DFT results

## Ti₈Si (111) (C2/m, no. 12)
GGA-PBEsol results
surface energy per unit area: 2.1 J/m^2

## CrSeS (P-3m1)
r2SCAN+rVV10 results
average electron effective mass: 2.00 m_0

## AgScCr₂O₈·2H₂O (P-1, no. 2)
r²SCAN results
Vzz(Ag): 8.76 ×10²¹ V/m²
Ag quadrupolar asymmetry parameter ηQ: 0.45
Vzz(Sc): -0.79 ×10²¹ V/m²
Sc quadrupolar asymmetry parameter ηQ: 0.20
magnitude of CQ(Sc): 4.20 MHz
highest NQR transition frequency for Sc: 0.897 MHz

## LuInO3 (P63cm), at 600 K
r²SCAN results
median mean free path Λ of thermal energy carriers: 50 nm
v_median of heat-carrying phonons: 2.6 km/s
median τph (heat carriers): 13 ps

## La₂Zn₂O₅ (Pnma, no. 62)
r²SCAN results
volume: 14 Å³ per atom

## InAl₃As₄ (P-43m, no. 215)
HSE results
calculated band gap: 2.2 eV

## NiAu2In4 (R-3m)
r2SCAN+rVV10 results
volume: 21 Å³ per atom

## ErRu₂Si₂ (100) (I4/mmm, no. 139), t_film = 6.2 Å
GGA-PBEsol results
remark: doubtful
electronic density of states near the Fermi level (within about 0.2 eV): 1.704 states/eV per atom

## TaGe (P213), (110) surface
GGA-PBEsol results
workfunction: 4.7 eV

## LaCu (Cmcm, no. 63)
r²SCAN results
saturation magnetization: 0.038 T
spin polarization at the Fermi level: 3 %

## MgZn₃Se₄ (I-42m, no. 121)
r2SCAN+rVV10 results
κph,a (300 K, r2SCAN BTE): 13.09 W/(m K)
lattice thermal cond. κ_latt ∥ b (T = 300 K, r2SCAN, Boltzmann eq.): 13.09 W/(m K)
c-axis phonon thermal conductivity κph at T = 300 K (Boltzmann transport equation, r²SCAN meta-GGA): 13.00 W/(m K)
phonon mean-free-path at a normalised accumulated thermal conductivity of 0.5 at 300 K (Peierls–Boltzmann equation, r²SCAN): 178.2 nm
isotope-pure κph at T = 300 K, averaged over directions (BTE, r2SCAN): 13.59 W/(m K)
four-phonon contribution to the total scattering rate of heat-carrying phonons at 300 K (dispersion-corrected r2SCAN): 15.5 %

## film of Si₃N₄(10-10) [P6₃/m] on BaSrTi₂O₆(100) [I4mm] [perovskite (110)]
r2SCAN+rVV10 results
work of separation: 1.68 J/m^2
shortest nearest-neighbor distance across the interface: 1.63 Å
interface dipole: 1.10 eV

## Mn3B4 (Immm), at 300 K
r²SCAN results
remark: metallic, and in good metals electrons carry most of the heat; the lattice part leaves out scattering by electrons, so may be too high
carrier thermal conductivity LσT at 300 K calculated with PBEsol: 22 W/(m K)
lattice contribution to the thermal conductivity parallel to a: 72 W/(m K)
κL along b: 57 W/(m K)
lattice thermal conductivity along the c axis: 50 W/(m K)
expt.: thermal conductivity 8.6 W/(m K), thermal conductivity 8.58 W/(m K)

## largely disordered NiPb on top of amorphous Al₂O₃, with 2 O/nm² at the interface
r²SCAN results
remark: a learned potential made the glass
workfunction of the detached gate metal: 4.167 eV
work of separation W_sep without relaxation: 1.021 J/m^2

## Rb₂MgZr₂Se₆ (C2/m, no. 12)
r2SCAN+rVV10 results
magnitude of CQ(Mg): 0.734 MHz
highest NQR transition frequency for Mg: 0.216 MHz
Vzz(Zr): -0.73 ×10²¹ V/m²
Zr quadrupolar asymmetry parameter ηQ: 0.32
magnitude of CQ(Zr): 3.12 MHz
highest NQR transition frequency for Zr: 0.919 MHz

## Co₂MoAl (P4/mmm, no. 123)
r²SCAN results
position of the reflectivity dip: 530 nm
minimum reflectance of the dip: 52 %

## Al2V2O7 (C2/c), at 600 K
r2SCAN+U results
κph: 3.0 W/(m K)
lattice contribution to thermal conductivity in the isotopically pure limit: 3.0 W/(m K)
lattice thermal conductivity of a polycrystal with 100 nm grains: 2.8 W/(m K)
thermal diffusivity α (lattice only): 0.92 mm²/s
ρc_v: 3.26 MJ/(m³ K)
specific-heat-weighted anharmonic phonon linewidth in percent of frequency: 5.5

## LaInOTe₂ (Pca2₁, no. 29), using the LaGaOTe₂ cell parameters
GGA-PBEsol results
average nearest-neighbor distance: 2.597 Å
average distance from the In site to its 4 nearest neighbors: 2.839 Å

## KNaAuBi (P21/m)
HSE results
calculated band gap: 1.0 eV

## SrNiCuSi2 (I-4m2)
r²SCAN results
remark: metallic, and in good metals electrons carry most of the heat
bulk modulus divided by modulus of rigidity: 1.69
vl: 5.65 km/s
S-wave velocity VS: 3.25 km/s
mean sound speed: 3.61 km/s
Debye temperature: 419 K
lower limit of lattice thermal conductivity: 1.0 W/(m K)

## Ta₃Se₂ (I4/mmm, no. 139)
vdW-DF3-opt2 results
mass density: 12.06 g/cm3
energy relative to the most stable decomposition products: 31 meV atom⁻¹
density of states at the Fermi level: 0.42 per eV per atom

## Ba2CeNbO6 (I4/m)
r2SCAN+U results
electron DOS mass mde: 1.5 m_0
effective DOS Nc (T = 300 K): 4.4e+19 cm^-3
separation between the lowest conduction band and the next one of the same spin: 0.22 eV
energy offset to the CBM of the other spin channel: 0.06 eV
m*_DOS,h: 34 m_0
VB effective density of states at 300 K: 4.9e+21 cm^-3

## Cs2Rb3KCl6 (C2/m)
r2SCAN+rVV10 shifted to the HSE06 gap results
n(0): 1.56
high-frequency dielectric constant: 2.42
refractive index at 589 nm: 1.57
static electronic birefringence: 0.001
birefringence value (Δn) at λ = 589 nm: 0.001
constringence: 50

## Hf19Os25Ga11 (I4), dilute Cu solute
r²SCAN results
Cu solution energy E_sol: 1.21 eV
solution energy of Cu at the solubility limit: 1.21 eV

## HfTi₂VN₄ (P4mm, no. 99), Zr incorporated on the Ti sublattice (site 1 of 2), 1 of 8 replaced
r²SCAN results
energy of substitution: 0.4 eV

## SrMoF₅ (C2/c, no. 15)
r2SCAN+U results
root-mean-square displacement of fluorine atoms along a at 298 K: 0.161 Å
F rms displacement from equilibrium along b, ⟨u_b²⟩^(1/2), at 298 K: 0.163 Å
rms vibrational amplitude of fluorine in the c direction at 298 K: 0.166 Å

## La₂NiAl (R3m, no. 160)
r²SCAN results
⟨V_Bader⟩(La): 27.2 Å³
⟨V_Bader⟩(Ni): 24.0 Å³
⟨V_Bader⟩(Al): 19.5 Å³

## wurtzite-stannite CZGS, Ga incorporated on the Zn sublattice, 25% Ga doping
r²SCAN results
cell length a: 7.512 Å
lattice constant b: 6.474 Å
c-axis lattice parameter: 6.164 Å
average nearest-neighbor distance at the 4-coordinate dopant site: 2.304 Å
relative change in volume per atom: 1.115 %

## CH₃F (P2₁/c, no. 14)
DFT-LDA results
remark: doubtful: it includes the strain energy of another functional's geometry
formation enthalpy: -0.7 eV per atom

## orthorhombic BaZn₂As₂, valence-band holes
r2SCAN + spin-orbit coupling results
remark: The undoped crystal's own electrons and holes change the coefficient by 10 μV/K or more up to 10¹⁸ per cm³ at 600 K and up to 10¹⁹ at 900 K, and the second set's often at heavier doping and lower temperature too. Those values, of which some even have their sign reversed, hang on the gap, and on giving electrons and holes the same relaxation time. r2SCAN usually makes a gap too narrow. HSE06 gives these bands a gap of 0.72 eV
S at carrier concentration 1e+18 cm⁻³ and T = 600 K: 407 μV/K
S at carrier concentration 1e+19 cm⁻³ and T = 600 K: 317 μV/K
S at carrier concentration 1e+20 cm⁻³ and T = 600 K: 165 μV/K
S at carrier concentration 1e+21 cm⁻³ and T = 600 K: 55 μV/K

## CsAu(SO₄)₂ (P2₁/c, no. 14)
r2SCAN shifted to the HSE06 gap results
n(0): 1.78
high-frequency dielectric constant: 3.17
refractive index at 589 nm: 1.84
static electronic birefringence: 0.179
birefringence value (Δn) at λ = 589 nm: 0.223
constringence: 15

## Ba₂Ca₂BiPO (I4mm, no. 107), T = 600 K
r2SCAN+rVV10 results
median heat-carrier speed in the most thermally conductive direction: 1.8 km/s
median lifetime of phonons carrying heat along the best-conducting direction: 5.8 ps